Calculated properties

Calculations on A15 trichromium silicide with r2SCAN meta-GGA yield a largest atomic magnetic moment of 1.01 μ_B, a saturation magnetic polarisation Js of 0.00 T, an absolute spin polarisation at the Fermi level of 0.00 % and an energy change from FM to the most stable non-FM ordering of -8 meV per magnetic atom. Calculations on the (11-1) surface plane of Ti3Al7 (space group C2/m) with DFT (PBEsol) yield a surface energy per unit area of 1.4 J m-2. With GW (G0W0 from r2SCAN), we obtain for Nb2O5 (space group C2) a calculated VBM–CBM gap of 3.2 eV. When Nb2O5 (amorphous) is measured, the band gap is 3.4 eV. With r2SCAN meta-GGA, we obtain for SrAl2As2 (space group P2/m) a per-atom electron population of the occupied Al(3p) states of 1.9, a per-atom electron population of the occupied As(4s) states of 1.5, an occupied As 4s band center relative to the valence band maximum of -11.23 eV, a per-atom electron population of the occupied As(4p) states of 4.2 and an occupied As 4p band center relative to the valence band maximum of -3.04 eV. With r2SCAN meta-GGA, we obtain for GdFeB4 (space group Pbam) a product of resistivity and electron mean free path along the least favourable axis of 59.8 ×10⁻¹⁶ Ω m² and a current spin polarisation P of -48 %. With DFT (PBEsol), we obtain for Zr4PdAu (space group P4/mmm) a bulk modulus K of 134 GPa. Calculations on RbAgCeCl6 (space group P-31c) with HSE06 hybrid DFT yield a calculated lowest direct bandgap of 2.09 eV, a calculated fundamental gap including spin–orbit effects of 1.92 eV and a calculated minimum vertical band gap in the presence of SOC of 1.93 eV. Calculations on Nb3TeS5 (space group P31m) with GFN1-xTB (tight binding) (remark: doubtful: it relaxed to a cell whose proportions differ from the given one's by over 8%; without LO-TO splitting) yield a top zone-centre optical mode of 393 cm⁻¹. Calculations on FePdPt2O6 (space group Cmmm) with r2SCAN+U shifted to the HSE06 gap yield a calculated offset of the absorption onset above the band gap of 0.52 eV, an optical absorption edge at 10 μm⁻¹ (direct transitions only) of 2.56 eV, an α_dir(589 nm) of 0.19 per μm and an ideal solar cell efficiency for a 0.5 μm thick absorber with direct absorption only of 13.5 %. Calculations on amorphous As34Ge29S37 with r2SCAN+rVV10 (remark: a learned potential made the glass) yield a volumetric mass density of 3.82 g/cm^3. Calculations on the (001) surface plane of AuWSbO6 (space group P42/mnm) with r2SCAN+U yield an adsorption energy of H2O at a cation site of -0.91 eV, an adsorption energy of NH3 at a cation site of -1.60 eV and a cation-site adsorption energy of H2O relative to that of NH3 of 0.69 eV. Calculations on TlCrO4 (space group Pnma) with r2SCAN meta-GGA yield a per-atom electron population of the occupied O(2p) states of 4.7 and an occupied O 2p band center relative to the valence band maximum of -2.08 eV. Calculations on the vanadium self-interstitial in wakefieldite (yttrium vanadate) with HSE06 hybrid DFT (remark: further charges may be stable) yield an emission linewidth at 300 K for electron capture by the +3 charge state of 0.57 eV. With r2SCAN with HSE06 band edges, we obtain for an oxygen-site vacancy in hexagonal barium titanium oxide (space group P63/mmc) (Wyck. 6h, x/a = 0.52, y/b = 0.04, z/c = 0.25, allowed chemical potentials that minimize the defect's E_f) (remark: further charges may be stable; The perfect crystal gains by a distortion that a defect or a carrier set off in another calculation, so it is probably unstable at 0 K, and these numbers are for the undistorted form; Its formation energy is below zero at every Fermi level, so either the crystal takes up this defect in bulk, or a competing phase that would limit it isn't listed) a ΔHf (EF = E_VBM + Eg/2) of -3.53 eV. With HSE06 hybrid DFT, we obtain for electrons in Sc2(SeO3)2(SeO4) (space group P21/c) a largest ratio of power factor to scattering time at 300 K of 8.1 ×10¹⁰ W/(m K² s). Calculations on elpasolite K2NaFeF6 with HSE06 hybrid DFT yield a calculated lowest direct bandgap of 5.30 eV. With r2SCAN+rVV10 and r2SCAN, we obtain for alpha-caesium tetraiodocadmate a band center of the strongest IR absorption of 146 cm⁻¹, a maximum IR mode intensity of 52.0 km/mol, an infrared intensity sum of 290 km/mol and a highest polar longitudinal optical phonon frequency of 168 cm⁻¹. With HSE06 hybrid DFT, we obtain for Ba2Ni2ClF7 (space group P21/m) a calculated VBM–CBM gap of 5.8 eV. With r2SCAN meta-GGA, we obtain for Fe0.58Co0.18B0.24 glass (remark: a learned potential made the glass) a volumetric mass density of 7.48 g/cm^3. Calculations on Ti2SbSe2 (space group R-3m) with r2SCAN+rVV10 yield a Ti 3d partial density of states at the Fermi level per eV per Ti atom of 1.92, a Sb 5s partial density of states at the Fermi level per eV per Sb atom of 0.011, a Sb 5p partial density of states at the Fermi level per eV per Sb atom of 0.18 and a Se 4p partial density of states at the Fermi level per eV per Se atom of 0.14. With r2SCAN meta-GGA, we obtain for Mg3HfNi8 (space group R3m) an ωp of 3.88 eV, a r.m.s. Fermi speed of 3.20 ×10⁵ m/s, a ρ0λ product of 10.8 ×10⁻¹⁶ Ω m², a plasma frequency along the direction where it is lowest of 3.82 eV, a maximum plasma energy ħω_p of 3.91 eV and a best-axis ρλ of 10.7 ×10⁻¹⁶ Ω m². Calculations on C16H11NOS (space group Cc) with r2SCAN+rVV10 yield an electron effective mass mn* (density of states) of 9.6 m_e, an effective conduction band density of states (300 K) of 7.5e+20 cm⁻³, a spacing of the two lowest CBs of 0.00 eV, an effective mass of holes of 11 m_e, a density-of-states mass md* for holes of 10 m_e and a VB effective density of states at 300 K of 8.5e+20 cm⁻³. With r2SCAN meta-GGA, we obtain for Hf4CuGa3 (space group Pmm2) a calculated fundamental gap including spin–orbit effects of 0.00 eV. With MACE-MPA-0+D3(BJ) (machine-learned potential), we obtain for KMg4Sb3 (space group R-3m) (remark: without LO-TO splitting) a top zone-centre optical mode of 290 cm⁻¹.